Simulation summary

At the DFT (r2SCAN) level, Sc7GaS5 [Cmcm] shows a C44 of 47.4 GPa, a C55 of 54.0 GPa and a C66 of 86.3 GPa.

At the r2SCAN+rVV10 level, C4H14F2N2O10P2U2 [P-1] shows a C44 of 21.0 GPa, a C55 of 11.6 GPa, a C66 of 10.6 GPa, a C14 of 0.0 GPa, a C15 of 3.9 GPa and a C16 of -8.0 GPa.

At the DFT (r2SCAN) level, TaIr5Al4 [P4/mmm] shows a C11 of 477 GPa, a C12 of 145 GPa, a C13 of 175 GPa, a C33 of 427 GPa, a C44 of 155 GPa and a C66 of 136 GPa.

According to r2SCAN+rVV10, La2PdAgSb4 [P-4m2] has a C11 of 114 GPa, a C12 of 47.6 GPa, a C13 of 58.5 GPa, a C33 of 87.9 GPa, a C44 of 28.3 GPa and a C66 of 43.8 GPa.

According to r2SCAN+U, InGeWO6 [P42nm] has a C11 of 313 GPa, a C12 of 197 GPa, a C13 of 168 GPa, a C33 of 448 GPa, a C44 of 108 GPa and a C66 of 209 GPa.

At the DFT (r2SCAN) level, IrCu2 [C2/m] shows a C46 of -18.7 GPa.

At the DFT (r2SCAN) level, Ca4Pd2Ag3 [P-3m1] shows a C11 of 85.8 GPa, a C12 of 47.2 GPa, a C13 of 32.8 GPa, a C33 of 56.2 GPa, a C44 of 18.0 GPa and a C14 of 1.3 GPa.

At the DFT (r2SCAN) level, K2U3Te4O18 [P-1] shows a C45 of -1.2 GPa, a C46 of -4.2 GPa and a C56 of 4.5 GPa.

At the DFT (r2SCAN) level, ZrTi2Pd4Sb4 [Pm] shows a C11 of 135 GPa, a C12 of 87.8 GPa, a C13 of 82.4 GPa, a C22 of 147 GPa, a C23 of 98.6 GPa and a C33 of 206 GPa.

According to DFT (r2SCAN), Ca2(O2)F2 [C2/m] has a C46 of 15.9 GPa.

According to r2SCAN+rVV10, Eu2GeSe4 [P21] has a C11 of 66.4 GPa, a C12 of 21.2 GPa, a C13 of 24.7 GPa, a C22 of 59.1 GPa, a C23 of 19.6 GPa and a C33 of 71.1 GPa.

According to r2SCAN+rVV10, NpSe2Cl2 [C2/m] has a C46 of -0.9 GPa.